| compound | symmetry | system | method | result |
|---|---|---|---|---|
| TiNiZnAl | F-43m, No. 216 | - | r2SCAN meta-GGA | unscreened plasma energy of free electrons 4.46 eV; lowest plasmon 15.67 eV; sunlight absorbed by an opaque piece 49 %; daylight through a 10 nm film 29 %; mean interband ε2 from 800 to 2500 nm 19 |
| 2H-niobium disulphide | P63/mmc, No. 194 | strained +4.5% in shear between [1-100] and [0001] | GFN1-xTB (tight binding) | lowest optical phonon at the zone centre (negative if imaginary) 32.90 cm⁻¹ |
| TaMo3 | Immm, No. 71 | - | DFT (PBEsol) | calculated band gap 0.00 eV |
| ordered AgGa0.5Al0.5O2 | P-3m1, No. 164 | Al 2p3/2 photoelectron line | HSE06 hybrid DFT | binding energy from the valence band top 71.96 eV |
| VNi12Si3 | P4/mmm | - | r2SCAN meta-GGA | electrons per atom (filled shells, V 3d) 3.9; band centre from the Fermi level (filled shells, V 3d) -3.15 eV; electrons per atom (filled shells, Ni 3d) 8.9; band centre from the Fermi level (filled shells, Ni 3d) -2.42 eV; electrons per atom (filled shells, Si 3p) 3.0; band centre from the Fermi level (filled shells, Si 3p) -5.28 eV |
| ZrMo7 | P4/mmm | - | r2SCAN, from the optical spectrum | plasma energy of the free electrons 6.69 eV |
| MgNiRh4Ga2 | P4/mmm, No. 123 | - | r2SCAN meta-GGA | quadrupole coupling size (Ni) 6.91 MHz; highest NQR line (Ni) 3.45 MHz; field gradient Vzz (Rh) 1.07 ×10²¹ V/m²; field gradient's asymmetry (Rh) 0.52 |
| Ba7LaBi2Se4 | Pm, No. 6 | dopants close together | r2SCAN+SOC | density of states within about 0.4 eV of the Fermi level 0.675 states/eV per atom |